Calculated properties

## AlSb
DFT-PBEsol results
conventional cell volume (8 atoms): 232.9 Å³

## Cd2YAsO6 [R3]
DFT-PBEsol results
unit cell volume (hexagonal axes): 361.1 Å³
number of formula units Z: 3
volume per atom: 12.04 Å³

## Co6TiSi4 [P-6m2]
r²SCAN-L results
volume of the unit cell (11 atoms): 126.5 Å³

## Hf3Se2S4 [C2/m]
r²SCAN+rVV10 results
unit-cell volume: 422.3 Å³
number of formula units Z: 2
volume per atom: 23.46 Å³

## ordered In0.5Ga0.5Se0.5S0.5 [P3m1]
PBE+D3(BJ) results
volume of the unit cell (8 atoms): 202.5 Å³

## As [Pm-3m]
PET-OMat-S (machine-learned potential) results
volume of the unit cell: 20.38 Å³
number of atoms in the cell: 1

## ordered Sr0.75Ca0.25F2 [Pm-3m]
DFT-r2SCAN results
unit cell volume (12 atoms): 185.8 Å³
volume per atom: 15.48 Å³

## Zn2SiO4-V [Imma]
rigid-ion Morse (force field) results
conventional cell volume (56 atoms): 535.7 Å³